Simulation summary

ScNbB2 (Amm2) by GGA-PBEsol => conventional cell volume (8 atoms) 95.61 Å³
β-HGaO2 (Pmn21) by PET-OMAD-S (machine-learned potential) => unit-cell volume 62.81 Å³, number of formula units Z 2
Ni10Si3O16 (R-3m) by r²SCAN+U => unit cell volume (hexagonal axes, Z = 3) 817.8 Å³
SrPtS (Pnma) by r²SCAN+rVV10 => cell volume V 277.9 Å³, number of formula units Z 4
CdSn2ZnO4 (Cmmm) by SevenNet-0 (machine-learned potential) => cell volume V 240.5 Å³, number of atoms in the cell 16
KBiTi2O6 (P4/mmm) by GGA-PBEsol => volume of the conventional unit cell (Z = 1) 117.6 Å³
La2OsPd (Amm2) by r²SCAN => conventional cell volume 193.6 Å³, number of formula units Z 2
InAlSe3 (Cm) by GGA-PBEsol => conventional cell volume (Z = 4) 480.5 Å³, volume per atom 24.03 Å³
HfZr5N6 (P-6m2) by PET-OMat-S (machine-learned potential) => unit cell volume 145.0 Å³, number of atoms in the cell 12
Ca4Hf3TiO12 (R-3) by r²SCAN => conventional cell volume (hexagonal axes) 1577 Å³, number of formula units Z 6
Fe (Fm-3m) by MEAM (force field) => unit cell volume (4 atoms) 47.09 Å³, volume per atom 11.77 Å³
AgMnF3 (Pnma) by r²SCAN => volume of the unit cell (Z = 4) 267.2 Å³, volume per atom 13.36 Å³
HfTiB2 (Pmc21) by PET-MAD-S 1.6 (machine-learned potential) => unit cell volume 94.40 Å³, number of formula units Z 2, volume per atom 11.80 Å³
ScTaO4 (P21) by GGA-PBE => unit cell volume (12 atoms) 132.3 Å³
Co7Cu (Fm-3m) by GGA-PBEsol => cell volume 334.9 Å³, number of formula units Z 4
Au2Br3Cl (Pm) by HSE06+D3(BJ) => unit cell volume 162.4 Å³, number of atoms in the cell 6